compound; symmetry; theory; result
Rh2Mn3Li2O10; I4_1, No. 80; r²SCAN+U; B_0 128 GPa
W(111) [Pm-3n]/Ge(111) [Fd-3m] interface; -; r²SCAN+rVV10; "shortest interatomic distance across the interface 2.54 Å; interfacial dipole -0.50 eV"